compound	space group	method	result
dhcp magnesium metal	-	CHGNet 0.3.0 (machine-learned potential)	volume of the unit cell (4 atoms) 91.72 Å³
NaCaBN2	I-4m2	r2SCAN meta-GGA	conventional cell volume (Z = 2) 176.5 Å³
InBN2	P3m1	GGA-PBE	conventional cell volume (4 atoms) 42.95 Å³
Ni5AlGe3	P63/mcm	r2SCAN meta-GGA	volume of the conventional unit cell 217.6 Å³; number of atoms in the cell 18
Ni6SbTe2	I4mm	PET-OMat-S (machine-learned potential)	unit cell volume (18 atoms) 277.2 Å³
C14H10N2O4PtS4	P-1	r²SCAN+rVV10	unit-cell volume (35 atoms) 393.4 Å³; volume per atom 11.24 Å³
chalcopyrite ZnGeP2	I-42d	DFT-LDA	unit cell volume (Z = 4) 307.5 Å³
Al3Zn	Pm-3m	AM05	volume of the unit cell 62.54 Å³; number of atoms in the cell 4; volume per atom 15.63 Å³
V2Cr4Ga3N3	C2/c	r2SCAN meta-GGA	volume of the unit cell 565.4 Å³; number of formula units Z 4
SnH	R-3m	r²SCAN+D3(BJ)	unit cell volume (hexagonal axes, 12 atoms) 235.1 Å³; volume per atom 19.59 Å³
GaAlN2	P3m1	SevenNet-l3i5+D3(BJ) (machine-learned potential)	unit cell volume (4 atoms) 43.74 Å³
delta-tungsten mononitride	-	PET-MAD-S 1.6 (machine-learned potential)	conventional cell volume (Z = 1) 20.26 Å³; volume per atom 10.13 Å³
Ti5Cu6Al	Immm	MACE-MPA-0 (machine-learned potential)	volume of the conventional unit cell (24 atoms) 342.5 Å³
Rb2AuCuTe2	C2/m	GGA-PBEsol	cell volume V (12 atoms) 454.9 Å³; volume per atom 37.91 Å³
Sn2Ge3Si3	P3m1	r2SCAN meta-GGA	cell volume V 196.7 Å³; number of formula units Z 1; volume per atom 24.59 Å³
Ba5Ru2O9(O2)	C2/c	r2SCAN meta-GGA	volume of the conventional unit cell (Z = 4) 1116 Å³; volume per atom 15.50 Å³
manganese phosphide (MnP)	Pnma	GGA-PBEsol	unit cell volume 91.62 Å³; number of formula units Z 4
Li2BaSiSTeSe2	Cm	DFT-LDA	unit-cell volume 389.8 Å³; number of atoms in the cell 16; volume per atom 24.36 Å³
PbBi2O4	C2/m	r2SCAN meta-GGA	unit cell volume (Z = 2) 254.2 Å³; volume per atom 18.16 Å³
GaB2N2P	P3m1	PET-OMAD-S (machine-learned potential)	unit cell volume (Z = 1) 58.04 Å³
TiVSi2	Immm	PET-OMat-S (machine-learned potential)	unit cell volume (Z = 2) 110.6 Å³
silicon dioxide (SiO2)	P21/c	non-SCC DFTB (tight binding)	unit cell volume (Z = 8) 318.5 Å³; volume per atom 13.27 Å³
GaAlSSe2	Cc	DFT-LDA	volume of the unit cell 454.9 Å³; number of atoms in the cell 20
GaAlAsSb	R3m	PET-OMat-S (machine-learned potential)	unit cell volume (hexagonal axes, 12 atoms) 320.2 Å³; volume per atom 26.68 Å³